- Ba2ScGaSe5 (Cmc21): r2SCAN+rVV10 convex hull distance ΔE_hull 4 meV atom⁻¹, atomisation energy per atom 4.66 eV/atom, volumetric mass density 5.18 g/cc
- K2Mg2Nb4O13 (C2/m): r2SCAN convex hull distance ΔE_hull 12 meV atom⁻¹, atomisation energy per atom 6.11 eV/atom, volumetric mass density 4.06 g/cc
- Sr2AgUS5 (Cmc21): r2SCAN+rVV10 convex hull distance ΔE_hull 13 meV atom⁻¹, atomisation energy per atom 4.90 eV/atom, volumetric mass density 5.19 g/cc, formation enthalpy with spin-orbit coupling -1.744 eV/atom
- Ba2ZnUO6 (Fm-3m): r2SCAN convex hull distance ΔE_hull 5 meV atom⁻¹, atomisation energy per atom 5.83 eV/atom, volumetric mass density 7.56 g/cc, formation enthalpy with spin-orbit coupling -3.048 eV/atom
- Li2VTeO6 (Pnn2): r2SCAN convex hull distance ΔE_hull 51 meV atom⁻¹, atomisation energy per atom 4.68 eV/atom, volumetric mass density 4.71 g/cc, formation enthalpy with spin-orbit coupling -1.957 eV/atom
- C20H14N2O (P-1): r2SCAN+rVV10 convex hull distance ΔE_hull 224 meV atom⁻¹, atomisation energy per atom 5.38 eV/atom, volumetric mass density 1.37 g/cc
- PbO (Fmm2): r2SCAN+rVV10 convex hull distance ΔE_hull 69 meV atom⁻¹, atomisation energy per atom 4.18 eV/atom, volumetric mass density 8.74 g/cc, formation enthalpy with spin-orbit coupling -1.082 eV/atom [measured: PbO (litharge (tetragonal), P4/nmm): density 9.3 g/cm³; PbO (phase not stated): cohesive energy 661.5 kJ/mol (standard enthalpy of atomisation at 298 K), formation enthalpy -1.1262 eV/atom (298.15 K)]
- MgPTe3 (R-3): r2SCAN+rVV10 convex hull distance ΔE_hull 47 meV atom⁻¹, atomisation energy per atom 2.96 eV/atom, volumetric mass density 4.85 g/cc, formation enthalpy with spin-orbit coupling -0.378 eV/atom